Calculated properties

ThAl3 (space group P6_3/mmc, #194) by r2SCAN+SOC -> volume of the unit cell 169.3 Å³, number of atoms in the cell 8
silver by MEAM (force field) -> cell volume (4 atoms) 67.57 Å³
RbCdYF6 (space group P312, #149) by r2SCAN+D3(BJ)-ATM+SOC -> volume of the conventional unit cell (Z = 1) 176.5 Å³
WIr (space group P4/mmm, #123) by r2SCAN+SOC -> volume of the unit cell 29.76 Å³, number of formula units Z 1
Ti2TaPd3Si3 (space group Amm2, #38) by PBE -> unit cell volume (Z = 2) 272.5 Å³
Ti5B6 (space group Cmmm, #65) by PBEsol -> volume of the conventional unit cell 216.3 Å³, number of formula units Z 2
Fe4Co3Rh (space group R-3m, #166) by r²SCAN -> unit-cell volume (hexagonal axes, Z = 3) 287.5 Å³, volume per atom 11.98 Å³
Sc4CuAg2Al (space group R-3m, #166) by r²SCAN -> volume of the unit cell (hexagonal axes) 459.4 Å³, number of formula units Z 3, volume per atom 19.14 Å³
BeAlAsTe (space group Pmn2_1, #31) by r²SCAN -> unit-cell volume (8 atoms) 182.3 Å³, volume per atom 22.79 Å³
NiBi4 (space group P4/nbm, #125) by r²SCAN (remark: doubtful) -> volume of the unit cell (10 atoms) 291.8 Å³, volume per atom 29.18 Å³
Al2GaN3 (space group P-3m1) by PET-OMAD-S (machine-learned potential) -> cell volume V (6 atoms) 52.01 Å³, volume per atom 8.669 Å³
Y2PtIn (space group P4/mmm, #123) by r2SCAN+SOC -> conventional cell volume (Z = 1) 95.61 Å³
Mg2CaBN3 (space group P6_3/mmc, #194) by TM -> volume of the unit cell 200.1 Å³, number of formula units Z 2
Hg3PO4I (space group P2_13, #198) by PBEsol -> cell volume 621.2 Å³, number of formula units Z 4, volume per atom 17.26 Å³
Ho6P5 (space group C2/m, #12) by r²SCAN -> volume of the unit cell (22 atoms) 524.5 Å³
ErNiSi (space group Pnma, #62) by PBE -> unit cell volume (12 atoms) 199.6 Å³